Calculated properties

Calculations on Co2CuAgAl4 intermetallic [C222] with WC yield a unit cell volume (Z = 2) of 207.9 Å³.